First-principles data

Within r2SCAN, KMgScF6 (P4mm) is found to have a unit-cell volume (9 atoms) of 131.3 Å³.
Within vdW-DF-cx, TaS₂ (No. 42) is found to have a unit-cell volume (Z = 4) of 230.3 Å³ and a volume per atom of 19.19 Å³.
Within PET-OMat-S (machine-learned potential), HfMo₂N₃ (No. 12) is found to have a unit-cell volume of 257.0 Å³ and a number of formula units Z of 4.
Within r2SCAN+rVV10, Fr₂LiAcCl₆ (No. 225) is found to have a unit-cell volume of 1268 Å³ and a number of atoms in the cell of 40.
YAlO3 (I4/mcm) was studied in PBE, where its unit-cell volume (20 atoms) equals 206.5 Å³.
CoZr₂Se₄ (No. 12) was studied in r2SCAN, where its unit-cell volume equals 296.8 Å³ and its number of atoms in the cell equals 14.
LaPd₆Pb (No. 123) was studied in OFR2, where its unit-cell volume equals 138.7 Å³ and its number of atoms in the cell equals 8.
Within PBEsol, MoFe₂Al (No. 225) is found to have a unit-cell volume (Z = 4) of 193.2 Å³.